Simulation summary

Task: estimate the LDA result for SrAg5 (space group #216).
Answer: cell volume V 460.9 Å³ and number of atoms in the cell 24